DFT results

Calculations on Ag<sub>2</sub>HgGeS<sub>2</sub>Se<sub>2</sub> [#42] with WC yield a unit cell volume of 774.7 Å³ and a number of formula units Z of 4.

With r2SCAN meta-GGA, we obtain for KBrO<sub>3</sub> [#160] a unit cell volume (hexagonal axes, Z = 3) of 254.4 Å³.

Calculations on ZrBrCl [#187] with vdW-DF-cx yield a unit cell volume of 137.2 Å³ and a number of atoms in the cell of 6.

Calculations on cubic perovskite KMgF3 [Pm-3m] with DFT (PBE) yield a unit cell volume of 66.23 Å³ and a number of formula units Z of 1.

Calculations on B27 TiSi with DFT-LDA yield a unit cell volume (8 atoms) of 113.2 Å³.

Calculations on NbW [#221] with DFT-LDA yield a unit cell volume (Z = 1) of 32.45 Å³ and a volume per atom of 16.23 Å³.

With PET-OMAD-S+D3(BJ) (machine-learned potential), we obtain for Cs<sub>2</sub>SiClBr<sub>5</sub> [#107] a unit cell volume (Z = 2) of 533.6 Å³.

Calculations on TaTiC<sub>2</sub> [#166] with DFT (PBE) yield a unit cell volume (hexagonal axes) of 128.8 Å³ and a number of atoms in the cell of 12.

With r2SCAN meta-GGA, we obtain for half-Heusler LiInSn a unit cell volume of 303.4 Å³ and a number of formula units Z of 4.

With LAK, we obtain for CdMgSSe [#25] a unit cell volume of 105.5 Å³, a number of atoms in the cell of 4 and a volume per atom of 26.39 Å³.

Calculations on Cr<sub>2</sub>IBrCl<sub>2</sub> [#6] with r²SCAN+rVV10 yield a unit cell volume (6 atoms) of 161.1 Å³.

Calculations on LaAuSb<sub>2</sub> [#129] with DFT (PBE) yield a unit cell volume (Z = 2) of 212.7 Å³.